ScRuPdAl [Pmmm]
functional: r2SCAN
density of states at the Fermi energy: 0.18 per eV per atom

Sc4Ir3In [P4/mmm]
functional: r2SCAN
density of states at the Fermi energy: 0.45 per eV per atom

NiRuZnGe [Pmmm]
functional: r2SCAN
density of states at the Fermi energy: 0.39 per eV per atom

Sr3Mg3Zn8 [Immm]
functional: r2SCAN
density of states at the Fermi energy: 0.43 per eV per atom